NaAuGe (Imm2) by DFT (r2SCAN) -> r2SCAN plasma frequency 4.69 eV, r2SCAN resistivity of a square wire of width 8 nm at 300 K 26.8 uOhm cm, r2SCAN electron-phonon resistivity at 77 K in the Ziman approximation 3.73 uOhm cm, τ_Drude (300 K, r2SCAN) 11.8 fs, r2SCAN phonon-limited TCR at 300 K 0.349 % per K, maximum-to-minimum directional resistivity ratio from the r²SCAN functional 3.38